DFT-r2SCAN run on Ti2Ta4W (P-1) finished: Ti–W nearest-neighbor distance = 2.71 Å, Ta–W nearest-neighbor distance = 2.77 Å